Simulation summary

* hexagonal Al<sub>3</sub>In<sub>2</sub>PdY<sub>3</sub> (space group P-62m): DFT (r2SCAN) distance to the convex hull 0.0 meV per atom, E<sub>coh</sub> per atom 4.28 eV/atom, electronic DOS g(E<sub>F</sub>) 0.28 per eV per atom, unenhanced Sommerfeld coefficient γ 6.03 mJ/(mol K²), crystal density 5.76 g cm⁻³
* tetragonal NNbOZn (space group P4/nmm): PBEsol+DMFT Sommerfeld parameter γ 0.516 mJ/(mol K²)
* MgZnO2 (space group P-4m2): DFT-PBEsol coefficient of linear expansion at 300 K averaged over the three principal axes 4.487 10⁻⁶/K, average Grüneisen parameter at 300 K 0.664, isobaric heat capacity at 300 K 76.84 J/(mol K), absolute entropy at 298.15 K 74.92 J/(mol K)
* amorphous 92SiO<sub>2</sub>-8MgO (mol%): r2SCAN+rVV10 (remark: a learned potential made the glass; the cells have voids) vibrational entropy at 300 K 1.70 k_B per atom, zero point energy E<sub>ZP</sub> 103 meV per atom
* orthorhombic Al<sub>2</sub>InP<sub>3</sub> (space group Imm2): PET-OMAD-S (machine-learned potential) wavenumber of the lowest-lying optical phonon at the Brillouin zone centre (negative if imaginary) 82.69 cm^-1, coefficient of linear expansion at 300 K averaged over the three principal axes 3.517 10⁻⁶/K, average Grüneisen parameter at 300 K 0.499, isobaric heat capacity at 300 K 128.58 J/(mol K), absolute entropy at 298.15 K 152.58 J/(mol K)
* tetragonal CaCuGe<sub>2</sub>Mg (space group I-4m2): DFT (r2SCAN) distance to the convex hull 34 meV per atom, E<sub>coh</sub> per atom 3.53 eV/atom, electronic DOS g(E<sub>F</sub>) 0.20 per eV per atom, unenhanced Sommerfeld coefficient γ 2.40 mJ/(mol K²), crystal density 4.70 g cm⁻³
* tetragonal Mg<sub>3</sub>PdRh<sub>2</sub> (space group P4/mmm): DFT (r2SCAN) distance to the convex hull 1 meV per atom, E<sub>coh</sub> per atom 3.93 eV/atom, electronic DOS g(E<sub>F</sub>) 0.35 per eV per atom, unenhanced Sommerfeld coefficient γ 4.98 mJ/(mol K²), crystal density 7.10 g cm⁻³
* cubic CLa<sub>3</sub>Pb (space group Pm-3m): r2SCAN, harmonic upper-to-lower edge frequency ratio of the lowest phonon band gap (r2SCAN, 1 if no gap) 1.12, r2SCAN zero-point vibrational energy 22.5 meV per atom, vibrational entropy S<sub>vib</sub> at 298 K (r2SCAN) 223.5 J/(mol K)
* monoclinic La<sub>8</sub>N<sub>5</sub> (space group C2/m): DFT (r2SCAN) distance to the convex hull 57 meV per atom, E<sub>coh</sub> per atom 5.40 eV/atom, electronic DOS g(E<sub>F</sub>) 0.63 per eV per atom, unenhanced Sommerfeld coefficient γ 19.2 mJ/(mol K²), crystal density 6.55 g cm⁻³
* cubic InMgPdRu (space group F-43m), -2.4% equibiaxial strain in (111): PBEsol+DMFT Sommerfeld parameter γ 4.988 mJ/(mol K²)
* tetragonal Ir<sub>4</sub>La<sub>2</sub>Sb<sub>3</sub>Sn (space group P-4m2): DFT (r2SCAN) distance to the convex hull 12 meV per atom, E<sub>coh</sub> per atom 5.47 eV/atom, electronic DOS g(E<sub>F</sub>) 0.62 per eV per atom, unenhanced Sommerfeld coefficient γ 14.6 mJ/(mol K²), crystal density 11.7 g cm⁻³, formation energy with SOC -0.725 eV/atom
* monoclinic Au<sub>3</sub>SbSn<sub>5</sub> (space group P2/m): DFT (r2SCAN) distance to the convex hull 1 meV per atom, E<sub>coh</sub> per atom 3.34 eV/atom, electronic DOS g(E<sub>F</sub>) 0.32 per eV per atom, unenhanced Sommerfeld coefficient γ 6.66 mJ/(mol K²), crystal density 9.43 g cm⁻³, formation energy with SOC -0.120 eV/atom